{"compound": "Cr5Ge6V5", "space_group": "Cm, no. 8", "method": "r2SCAN", "theoretical electronic band gap [eV]": 0.00}
{"compound": "Cs3InSe3", "space_group": "C2/m, no. 12", "method": "HSE06", "theoretical electronic band gap [eV]": 3.00}